Ga2NP (P-6m2, No. 187) by vdW-DF-cx => volume of the conventional unit cell (Z = 1) 79.05 Å³
Zr8Nb7PdC16 (P-1, No. 2) by r2SCAN => conventional cell volume 386.6 Å³, number of atoms in the cell 32